Computed values

Formula & Space group & System & Theory & Formation energy per atom [eV atom⁻¹] & expt. \\
\hline
CoRuNiAl & No. 123 & superlattice with a 2 + 2 repeat & SevenNet-0 (machine-learned potential) & -0.24 & - \\
covellite CuS & - & - & r²SCAN & -0.28 & formation enthalpy = -53.1 kJ/mol (298 K) \\